First-principles data

According to DFT-PBEsol, monoclinic Gd<sub>2</sub>Si<sub>2</sub>O<sub>7</sub> in C2/m, monoclinic (-0.75% biaxial strain in the (100) plane) has a lowest optical phonon frequency at Γ (imaginary shown as negative) of 74.29 1/cm.
According to DFT-PBEsol, monoclinic Al<sub>2</sub>InSbAs<sub>2</sub> in Cm, monoclinic has a lowest optical phonon frequency at Γ (imaginary shown as negative) of 57.84 1/cm, a direction-averaged lattice contribution to the thermal conductivity at 300 K of 15.82 W/m·K and a mean κ<sub>lat</sub> of the monoisotopic crystal at T = 300 K of 15.90 W/m·K.